Calculated properties

Pd12GaBi3 in P4/mmm
functional: r2SCAN meta-GGA
reflectivity at 450 nm: 65 %
reflectivity at 550 nm: 67 %
reflectivity at 633 nm: 65 %
reflectivity at 650 nm: 65 %

SnSeS in Pmn2_1
functional: r²SCAN+rVV10
energy above hull (E_hull): 5 meV per atom
cohesive energy: 3.56 eV/atom
ρ_calc: 5.13 g/cm^3
spin-orbit-corrected formation energy per atom: -0.473 eV/atom

Ba2BiAlS5 in Cmc2_1
functional: r²SCAN+rVV10
C44: 19.2 GPa
C55: 38.4 GPa
C66: 28.4 GPa

YCuS2 in Pnma, 2p core orbital of sulfur, reference: 2H-TaS2, in space group 194
functional: r2SCAN meta-GGA
BE relative to the VBM: 161.31 eV
XPS chemical shift: 0.50 eV
initial-state shift: -0.17 eV
screening contribution to the core-level shift: 0.67 eV